Computed values

## Sn₈AgCu in #21
MACE-MPA-0 (machine-learned potential) results
lowest optical phonon at the zone centre (negative if imaginary): 15.43 cm⁻¹

## HfPdCuIn in F-43m, +1.5% biaxial strain in the (110) plane
SevenNet-l3i5 (machine-learned potential) results
lowest optical phonon at the zone centre (negative if imaginary): 77.82 cm⁻¹

## Pt₄Ta in #87
SevenNet-l3i5 (machine-learned potential) results
lowest optical phonon at the zone centre (negative if imaginary): 80.46 cm⁻¹

## GaInS₃ in #194
vdW-DF3-opt2 results
lowest optical phonon at the zone centre (negative if imaginary): -137.8 cm⁻¹

## BAl₄PSb₄ in #160
DFT (PBEsol) results
lowest optical phonon at the zone centre (negative if imaginary): 36.60 cm⁻¹

## YScO₃ in #11
DFT (PBEsol) results
lowest optical phonon at the zone centre (negative if imaginary): 29.73 cm⁻¹
mean electronic relative permittivity: 4.279
long-wavelength refractive index (mean over directions): 2.068

## Mo2IrRh in P4/mmm, +1.6% biaxial strain in the (001) plane
MACE-MPA-0 (machine-learned potential) results
lowest optical phonon at the zone centre (negative if imaginary): 83.38 cm⁻¹

## Ni₂Ir₂GeSi in #99
DFT (r2SCAN) results
lowest optical phonon at the zone centre (negative if imaginary): 72.82 cm⁻¹

## rutile vanadium dioxide in #136, at p = 10 GPa
BEEF-vdW results
lowest optical phonon at the zone centre (negative if imaginary): -240.6 cm⁻¹

## BiTiPb₂Se₆ in #148
PET-OMat-S (machine-learned potential) results
lowest optical phonon at the zone centre (negative if imaginary): -56.91 cm⁻¹

## Cu₂LaF₆ in #12
SevenNet-l3i5 (machine-learned potential) results
lowest optical phonon at the zone centre (negative if imaginary): 49.17 cm⁻¹

## PdAu3 in I4/mmm
N12 results
lowest optical phonon at the zone centre (negative if imaginary): 91.25 cm⁻¹